Within r2SCAN meta-GGA, Ni4SnSb12 (Im-3) is found to have a states at Fermi level with spin-orbit coupling of 0.55 per eV per atom.